DFT results

Compound & Space group & Functional & Result \\
\hline
VPS4 & C2/m & DFT-HSE06 & high-frequency dielectric constant 6.22; optical index n 2.49; birefringence magnitude 0.732; reflectance in the transparent region below the gap 0.183; αe 18.7 Å³ per formula unit \\
terbium vanadate (TbVO4) & I4_1/amd, No. 141 & DFT-HSE06 & high-frequency dielectric constant 3.79; optical index n 1.95; birefringence magnitude 0.181; reflectance in the transparent region below the gap 0.103; αe 9.26 Å³ per formula unit \\
TlCr5S8 & C2/m & r²SCAN and PBEsol+U & high-frequency dielectric constant 11.6; optical index n 3.40; birefringence magnitude 0.268; reflectance in the transparent region below the gap 0.298; αe 48.3 Å³ per formula unit; highest polar longitudinal optical phonon frequency 387 cm-1 \\